Calculated properties

At the HSE level, Cl on O's site next to Hf on Zr's site in monoclinic ZrO2 (P21/c) (remark: Cl_O–Hf_Zr(+3) has rearranged away from the named sites; the host may rearrange around Cl_O–Hf_Zr(+3)) shows a (+1/+3) CTL above the VBM of 0.56 eV and a (+1/+3) CTL below the CBM of 4.65 eV.
According to HSE, a hydrogen interstitial defect (H_i) in Ag2HgSiS4 (Pmn21, #31) has a (−1/+1) CTL above the VBM of 1.52 eV and a (−1/+1) CTL below the CBM of 0.14 eV.
According to HSE, a fluorine substitutional on selenium (F_Se) in KLi2AsSe4 (I-42m, #121) has a (0/+1) CTL above the VBM of 0.89 eV, a (0/+1) CTL below the CBM of 0.90 eV, a (−1/0) CTL above the VBM of 0.96 eV and a (−1/0) CTL below the CBM of 0.83 eV.
At the r2SCAN+rVV10 with HSE06 band edges level, a nitrogen substitutional on tellurium (N_Te) in MgZnTeSe (R3m, #160) shows a (−1/0) CTL above the VBM of 0.11 eV and a (−1/0) CTL below the CBM of 2.43 eV.
According to HSE, the vacancy–vacancy complex (V_C–V_C) in 4H-silicon carbide has a (+3/+4) CTL above the VBM of 0.37 eV, a (+3/+4) CTL below the CBM of 2.77 eV, a (+2/+3) CTL above the VBM of 0.44 eV, a (+2/+3) CTL below the CBM of 2.70 eV, a (+1/+2) CTL above the VBM of 1.28 eV and a (+1/+2) CTL below the CBM of 1.86 eV.
According to DD-RSH-CAM, a sulfur substitutional on oxygen (S_O) in Li2Mg2P3O9N (P213, #198) (Wyckoff site 12b, x = 0.01, y = 0.89, z = 0.21) has a (0/+1) CTL above the VBM of 3.29 eV and a (0/+1) CTL below the CBM of 6.86 eV.
According to DD-RSH-CAM, the lithium vacancy (V_Li) in Cs3LiTi7O16 (P1, #1) (remark: further charges may be stable) has a (0/+3) CTL above the VBM of 1.69 eV, a (0/+3) CTL below the CBM of 4.58 eV, a (−1/0) CTL above the VBM of 2.31 eV and a (−1/0) CTL below the CBM of 3.96 eV.
At the HSE level, a silicon substitutional on boron (Si_B) in SrB2S4 (P21/c, #14) (on the 4e position, fractional coordinates 0.47, 0.58, 0.57) shows a (−1/+1) CTL above the VBM of 2.47 eV and a (−1/+1) CTL below the CBM of 1.36 eV.
At the r2SCAN with HSE06 band edges level, interstitial In in Bi3In5S12 (C2/m) (remark: further charges may be stable) shows a (+1/+3) CTL above the VBM of 1.17 eV and a (+1/+3) CTL below the CBM of 0.92 eV.
According to r2SCAN with HSE06 band edges, a copper interstitial defect (Cu_i) in monoclinic silver carbonate has a (−1/+1) CTL above the VBM of 1.51 eV and a (−1/+1) CTL below the CBM of 0.37 eV.
According to r2SCAN with HSE06 band edges, a titanium substitutional on magnesium (Ti_Mg) in MgZn7Se8 (F-43m, #216) (remark: further charges may be stable) has a (+1/+2) CTL above the VBM of 0.79 eV, a (+1/+2) CTL below the CBM of 1.70 eV, a (0/+1) CTL above the VBM of 1.63 eV and a (0/+1) CTL below the CBM of 0.86 eV.
At the r2SCAN+rVV10 with HSE06 band edges level, the silver vacancy (V_Ag) in stannite Ag2CdGeSe4 (I-42m, #121) shows a (−1/0) CTL above the VBM of 0.05 eV and a (−1/0) CTL below the CBM of 0.82 eV.
According to HSE, an indium substitutional on cadmium (In_Cd) in HgCd2S3 (Cmc21, #36) has a (0/+1) CTL above the VBM of 1.60 eV and a (0/+1) CTL below the CBM of 0.01 eV.
According to HSE, F on O's site next to a vacancy of O in alpha-quartz GeO2 (P3121) has a (−1/+1) CTL above the VBM of 4.13 eV and a (−1/+1) CTL below the CBM of 1.33 eV.
At the r2SCAN with HSE06 band edges level, a lithium substitutional on calcium (Li_Ca) in Ca2V2O7 (calcium pyrovanadate) (C2/m, #12) shows a (−1/0) CTL above the VBM of 1.05 eV and a (−1/0) CTL below the CBM of 3.72 eV.
At the HSE level, the vacancy–titanium complex (V_In–Ti_In) in c-indium oxide (remark: the host may rearrange around Ti_In–v_In(+2); the host may rearrange around Ti_In–v_In(+1)) shows a (+1/+2) CTL above the VBM of 0.53 eV and a (+1/+2) CTL below the CBM of 2.07 eV.
At the r2SCAN+rVV10 with HSE06 band edges level, Te vacancy in HgBeTe2 (I-42d) shows a (0/+2) CTL above the VBM of 0.34 eV, a (0/+2) CTL below the CBM of 1.57 eV, a (−2/0) CTL above the VBM of 0.89 eV and a (−2/0) CTL below the CBM of 1.02 eV.
According to HSE, a hydrogen interstitial defect (H_i) in MgZnSe2 (Cm, #8) has a (−1/+1) CTL above the VBM of 1.72 eV and a (−1/+1) CTL below the CBM of 1.28 eV.
At the HSE level, the phosphorus–oxygen complex (P_Se–O_Se) in 2H-tungsten diselenide (remark: at or just beyond a band edge in HSE06) shows a (0/+1) CTL above the VBM of -0.10 eV and a (0/+1) CTL below the CBM of 1.55 eV.
According to DD-RSH-CAM, a carbon substitutional on oxygen (C_O) in SnO (tin monoxide) (Pmn21, #31) (remark: further charges may be stable) has a (−1/+1) CTL above the VBM of 1.01 eV, a (−1/+1) CTL below the CBM of 1.40 eV, a (−2/−1) CTL above the VBM of 1.67 eV and a (−2/−1) CTL below the CBM of 0.74 eV.
At the r2SCAN with HSE06 band edges level, an oxygen-on-fluorine antisite defect (O_F) in rhombohedral lanthanum oxyfluoride (remark: further charges may be stable) shows a (−1/0) CTL above the VBM of 1.23 eV and a (−1/0) CTL below the CBM of 4.62 eV.
At the HSE level, interstitial H in Ga2GeSe (I-42d) shows a (−1/+1) CTL above the VBM of 1.04 eV and a (−1/+1) CTL below the CBM of 0.16 eV.
According to HSE, Ga vacancy in GaAl3N4 (P-43m) has a (−3/−2) CTL above the VBM of 3.23 eV and a (−3/−2) CTL below the CBM of 1.40 eV.
At the HSE level, a fluorine substitutional on sulfur (F_S) in La3AgSiS7 (P63, #173) (on the 6c site with fractional coordinates (0.12, 0.59, 0.77)) shows a (−1/+1) CTL above the VBM of 2.46 eV and a (−1/+1) CTL below the CBM of 0.33 eV.
At the r2SCAN with HSE06 band edges level, interstitial H in PdF4 (Fdd2) shows a (0/+1) CTL above the VBM of 1.46 eV and a (0/+1) CTL below the CBM of 1.52 eV.
At the r²SCAN level, a copper substitutional on silicon (Cu_Si) in amorphous O45.45Si36.36N18.18 (mean of the individual site values) (remark: the same calculation in HSE06 failed its lab check in oxides; a learned potential made the glass) shows a (−1/0) CTL above the VBM of 0.47 eV and a (−2/−1) CTL above the VBM of 2.02 eV.
At the HSE level, Si vacancy in ZrSi2O6 (C2/c) shows a (−2/0) CTL above the VBM of 2.76 eV, a (−2/0) CTL below the CBM of 4.02 eV, a (−4/−2) CTL above the VBM of 4.66 eV and a (−4/−2) CTL below the CBM of 2.12 eV.
At the DD-RSH-CAM level, a potassium substitutional on barium (K_Ba) in Ba2GaNbO6 (Fm-3m, #225) shows a (0/+1) CTL above the VBM of 1.00 eV, a (0/+1) CTL below the CBM of 4.83 eV, a (−1/0) CTL above the VBM of 1.24 eV and a (−1/0) CTL below the CBM of 4.60 eV.
At the DD-RSH-CAM level, the sulfur vacancy (V_S) in BaLaAgSe2S (Cmcm, #63) (remark: further charges may be stable) shows a (+1/+2) CTL above the VBM of 1.28 eV, a (+1/+2) CTL below the CBM of 1.33 eV, a (0/+1) CTL above the VBM of 1.37 eV and a (0/+1) CTL below the CBM of 1.24 eV.
According to HSE, a zinc-on-tellurium antisite defect (Zn_Te) in hexagonal zinc telluride (P63mc, #186) has a (+1/+2) CTL above the VBM of 0.84 eV, a (+1/+2) CTL below the CBM of 1.50 eV, a (0/+1) CTL above the VBM of 0.89 eV, a (0/+1) CTL below the CBM of 1.45 eV, a (−1/0) CTL above the VBM of 1.39 eV and a (−1/0) CTL below the CBM of 0.95 eV.
At the r2SCAN with HSE06 band edges level, the nitrogen vacancy (V_N) in LaCuHf2N4 (Cmcm, #63) (on the 4c site with fractional coordinates (0, 0.44, 0.25)) (remark: further charges may be stable) shows a (0/+1) CTL above the VBM of 1.00 eV and a (0/+1) CTL below the CBM of 0.00 eV.
At the HSE level, an aluminum substitutional on magnesium (Al_Mg) in Ca5MgTe6 (C2/m, #12) shows a (0/+1) CTL above the VBM of 1.34 eV, a (0/+1) CTL below the CBM of 1.04 eV, a (−1/0) CTL above the VBM of 1.56 eV and a (−1/0) CTL below the CBM of 0.82 eV.